Computed values

| crystal | theory | remark | result | expt. |
|---|---|---|---|---|
| GaAs/ZnS0.1875Se0.8125 on GaAs(110) | HSE06 + SOC | - | hole barrier from the first layer into the second 1.016 eV; theoretical first layer's gap 1.304 eV; theoretical second layer's gap 2.358 eV | - |
| La$_{0.5}$Bi$_{0.5}$Ga$_{0.25}$Sc$_{0.75}$O$_3$/Sr$_{0.5}$Pb$_{0.5}$HfO$_3$ heterojunction, strained to La$_{0.5}$Bi$_{0.5}$Ga$_{0.25}$Sc$_{0.75}$O$_3$ (001) | a dielectric-dependent hybrid + SOC | - | hole barrier from the first layer into the second 0.068 eV; theoretical first layer's gap 3.816 eV; theoretical second layer's gap 3.904 eV | - |
| KTaO3/LaScO3 on YLuO3(001) | a dielectric-dependent hybrid + SOC | - | hole barrier from the first layer into the second 0.085 eV; theoretical first layer's gap 3.610 eV; theoretical second layer's gap 6.153 eV | - |
| β-Al0.75In0.5Ga0.75O3/β-In0.25Ga1.75O3 on β-In0.25Ga1.75O3(−201) | a dielectric-dependent hybrid + SOC | this method failed a lab check: barrier for holes | hole barrier from the first layer into the second 0.114 eV | - |
| InAs/Cd$_{0.75}$Mg$_{0.25}$S$_{0.5}$Se$_{0.5}$ heterojunction, strained to InAs (110) | HSE06 + SOC | - | hole barrier from the first layer into the second 1.18 eV; theoretical first layer's gap 0.300 eV; theoretical second layer's gap 1.95 eV | - |
| In0.5Ga0.5As0.25P0.75/In0.25Al0.75As0.375P0.625 on GaAs(001) | HSE06 + SOC | - | hole barrier from the first layer into the second 0.364 eV; theoretical first layer's gap 1.632 eV; theoretical second layer's gap 1.984 eV | - |
| BaTiO$_3$/SrSn$_{0.5}$Ti$_{0.5}$O$_3$ heterojunction, strained to SrSn$_{0.5}$Ti$_{0.5}$O$_3$ (001) | a dielectric-dependent hybrid + SOC | - | hole barrier from the first layer into the second 0.607 eV; theoretical first layer's gap 3.199 eV; theoretical second layer's gap 5.251 eV | - |
| β-AlIn$_{0.25}$Ga$_{0.75}$O$_3$/β-Al$_{0.25}$In$_{0.25}$Ga$_{1.5}$O$_3$ heterojunction, strained to β-Ga$_2$O$_3$ (010) | a dielectric-dependent hybrid + SOC | this method failed a lab check: barrier for holes | hole barrier from the first layer into the second -0.095 eV | - |
| Ge/In$_{0.0625}$Ga$_{0.9375}$As$_{0.9375}$P$_{0.0625}$ heterojunction, strained to GaAs (110) | HSE06 + SOC | - | hole barrier from the first layer into the second 0.573 eV; theoretical first layer's gap 0.711 eV; theoretical second layer's gap 1.253 eV | - |
| PbZrO$_3$/Sr$_{0.5}$Pb$_{0.5}$HfO$_3$ heterojunction, strained to PbZrO$_3$ (001) | a dielectric-dependent hybrid + SOC | - | hole barrier from the first layer into the second 0.068 eV; theoretical first layer's gap 3.495 eV; theoretical second layer's gap 4.355 eV | - |
| ZnSe/Ge heterojunction, strained to Ge (110) | HSE06 + SOC | - | hole barrier from the first layer into the second -1.555 eV; theoretical first layer's gap 2.319 eV; theoretical second layer's gap 0.716 eV | the interface of Ge with ZnSe: valence band offset 1.52 eV (Ge's edge is the higher, (110) face, crystalline Ge on ZnSe(110), photoemission) |
| GaP$_{0.375}$Sb$_{0.625}$/AlP heterojunction, strained to GaAs (110) | HSE06 + SOC | - | hole barrier from the first layer into the second 1.58 eV; theoretical first layer's gap 0.621 eV; theoretical second layer's gap 2.05 eV | - |
| Ca0.5Pb0.5SnO3/La0.5Y0.5Ga0.25Sc0.75O3 on SrTiO3(001) | a dielectric-dependent hybrid + SOC | - | hole barrier from the first layer into the second 0.900 eV; theoretical first layer's gap 3.514 eV; theoretical second layer's gap 6.524 eV | - |
| Al0.4375Ga0.5625N/AlN on GaN(0001) | HSE06 + SOC | this method failed a lab check: barrier for holes | hole barrier from the first layer into the second 0.214 eV | - |
| InAs/ZnTe heterojunction, strained to InAs (110) | HSE06 + SOC | - | hole barrier from the first layer into the second 0.123 eV; theoretical first layer's gap 0.300 eV; theoretical second layer's gap 1.990 eV | - |
| Ge/MgS$_{0.9375}$Te$_{0.0625}$ heterojunction, strained to Ge (110) | HSE06 + SOC | - | hole barrier from the first layer into the second 2.457 eV; theoretical first layer's gap 0.716 eV; theoretical second layer's gap 3.636 eV | - |
| In$_{0.1875}$Ga$_{0.8125}$As$_{0.875}$P$_{0.125}$/Ge heterojunction, strained to Ge (110) | HSE06 + SOC | - | hole barrier from the first layer into the second -0.541 eV; theoretical first layer's gap 1.183 eV; theoretical second layer's gap 0.716 eV | - |
| AgNbO3–BiAlxSc1−xO3 (x = 0.25) heterointerface, pseudomorphic on SrTiO3(001) | a dielectric-dependent hybrid + SOC | - | hole barrier from the first layer into the second -0.00180 eV; theoretical first layer's gap 2.18 eV; theoretical second layer's gap 3.41 eV | - |
| PbZrO$_3$/LaAl$_{0.5}$Y$_{0.5}$O$_3$ heterojunction, strained to PbZrO$_3$ (001) | a dielectric-dependent hybrid + SOC | - | hole barrier from the first layer into the second 0.831 eV; theoretical first layer's gap 3.495 eV; theoretical second layer's gap 6.492 eV | - |
| PbTiO$_3$/SrZr$_{0.5}$Sn$_{0.5}$O$_3$ heterojunction, strained to GdScO$_3$ (001) | a dielectric-dependent hybrid + SOC | - | hole barrier from the first layer into the second 1.76 eV; theoretical first layer's gap 2.42 eV; theoretical second layer's gap 6.88 eV | - |
| β-Al$_{0.25}$Ga$_{1.75}$O$_3$/β-In$_{0.25}$Ga$_{1.75}$O$_3$ heterojunction, strained to β-Ga$_2$O$_3$ ($\bar{2}$01) | a dielectric-dependent hybrid + SOC | this method failed a lab check: barrier for holes | hole barrier from the first layer into the second -0.167 eV | - |
| SrHfO$_3$/PbZr$_{0.75}$Hf$_{0.25}$O$_3$ heterojunction, strained to PbZr$_{0.75}$Hf$_{0.25}$O$_3$ (001) | a dielectric-dependent hybrid + SOC | - | hole barrier from the first layer into the second -1.236 eV; theoretical first layer's gap 6.388 eV; theoretical second layer's gap 3.499 eV | - |
| LaAl$_{0.75}$Sc$_{0.25}$O$_3$/PbZr$_{0.25}$Ge$_{0.75}$O$_3$ heterojunction, strained to LaAl$_{0.75}$Sc$_{0.25}$O$_3$ (001) | a dielectric-dependent hybrid + SOC | - | hole barrier from the first layer into the second -0.973 eV; theoretical first layer's gap 5.934 eV; theoretical second layer's gap 3.278 eV | - |